Formula & Space group & Method & Result \\
\hline
Y-124 (Y124) & - & DFT-PBE & volume of the conventional unit cell (30 atoms) 415.2 Å³ \\
rhombohedral ZnPd$_2$Sr & R$\bar{3}$m & DFT-r2SCAN & volume of the conventional unit cell (hexagonal axes) 260.3 Å³; number of formula units Z 3; volume per atom 21.69 Å³ \\
ε-manganese & - & DFT-r2SCAN & volume of the conventional unit cell 20.83 Å³; number of atoms in the cell 2; volume per atom 10.42 Å³ \\
orthorhombic Ga$_3$InAs$_4$ & Pmm2 & PBE+D4 & volume of the conventional unit cell 194.5 Å³; number of formula units Z 1; volume per atom 24.31 Å³ \\
monoclinic HfCs$_2$Cl$_4$Br$_2$ & C2/m & DFT-PBEsol & volume of the conventional unit cell 571.7 Å³; number of atoms in the cell 18; volume per atom 31.76 Å³ \\
Pb24Ti7SiO40 & P1 & r²SCANh & volume of the conventional unit cell 1283 Å³; number of atoms in the cell 72 \\
monoclinic Ge$_2$Mg$_2$S$_3$Te & Cm & DFT-PBEsol & volume of the conventional unit cell 330.2 Å³; number of atoms in the cell 16 \\
orthorhombic AlHo$_2$Si$_2$ & Immm & DFT-r2SCAN & volume of the conventional unit cell 198.9 Å³; number of formula units Z 2; volume per atom 19.89 Å³ \\
MgO & Fm-3m & PET-MAD-S 1.6 (machine-learned potential) & volume of the conventional unit cell (8 atoms) 74.23 Å³ \\
tetragonal TaSi$_5$Mo$_2$Ru$_4$ & I4/mmm & DFT-PBEsol & volume of the conventional unit cell 319.8 Å³; number of atoms in the cell 24 \\
monoclinic titanium pyroarsenate & C2 & DFT-HSE06 & volume of the conventional unit cell 254.2 Å³; number of atoms in the cell 20 \\
NaAu2N & P4/mmm & DFT-PBEsol & volume of the conventional unit cell 83.73 Å³; number of atoms in the cell 4 \\
TiSO5 & Pnma & DFT-r2SCAN & volume of the conventional unit cell 384.6 Å³; number of formula units Z 4; volume per atom 13.74 Å³ \\
tetragonal ZnIr$_2$Ge & P4/mmm & SevenNet-0 (machine-learned potential) & volume of the conventional unit cell (Z = 1) 58.24 Å³; volume per atom 14.56 Å³ \\
β-PbO & Pbcm & PBE+D3(BJ) & volume of the conventional unit cell (8 atoms) 155.5 Å³ \\
hexagonal PbNbS$_2$ & P6$_3$/mmc & PET-OMAD-S (machine-learned potential) & volume of the conventional unit cell (Z = 2) 170.6 Å³ \\
monoclinic IrPuCsO$_6$ & C2/m & DFT-r2SCAN & volume of the conventional unit cell (36 atoms) 589.0 Å³ \\
orthorhombic AlZn$_5$Sc$_6$ & Cmmm & DFT-r2SCAN & volume of the conventional unit cell (Z = 2) 448.3 Å³ \\
chalcopyrite LiGaTe2 & I-42d & DFT-HSE06 & volume of the conventional unit cell (Z = 4) 480.8 Å³ \\
MgY2GeO6 & R-3 & SevenNet-l3i5 (machine-learned potential) & volume of the conventional unit cell (hexagonal axes) 342.2 Å³; number of formula units Z 3 \\
monteponite (cadmium oxide) & - & revTPSS & volume of the conventional unit cell 105.7 Å³; number of atoms in the cell 8 \\
orthorhombic silver indium sulfide & - & DFT-HSE06 & volume of the conventional unit cell 397.8 Å³; number of formula units Z 4 \\
cubic ThSr$_6$O$_8$ & Fm$\bar{3}$m & DFT-r2SCAN & volume of the conventional unit cell (Z = 4) 1110 Å³ \\
YFe4B4 & P42/n & DFT-PBE & volume of the conventional unit cell 184.1 Å³; number of atoms in the cell 18 \\
tetragonal Ta$_2$Ti$_2$HfSb & P4/mmm & DFT-r2SCAN & volume of the conventional unit cell 112.0 Å³; number of formula units Z 1 \\
cubic calcium scandate & Fd$\bar{3}$m & MS1 & volume of the conventional unit cell (Z = 8) 766.1 Å³ \\
hexagonal W$_2$CSi & P$\bar{6}$m2 & DFT-r2SCAN & volume of the conventional unit cell (Z = 1) 50.19 Å³ \\
cubic MgGe$_2$TeO$_6$ & Fm$\bar{3}$m & DFT-PBEsol & volume of the conventional unit cell (40 atoms) 469.1 Å³; volume per atom 11.73 Å³ \\
tetragonal CdCs$_2$Cl$_2$Br$_2$ & I4/mmm & SOGGA & volume of the conventional unit cell (14 atoms) 481.7 Å³ \\
W4Ta7Mo5 & P-43m & optB88-vdW & volume of the conventional unit cell (Z = 1) 267.9 Å³ \\
tetragonal Ga$_3$P$_2$As & I$\bar{4}$m2 & SCAN & volume of the conventional unit cell (Z = 2) 252.0 Å³ \\
LiAgScAlSe4 & Aem2 & PET-MAD-S 1.6 (machine-learned potential) & volume of the conventional unit cell (Z = 4) 817.7 Å³ \\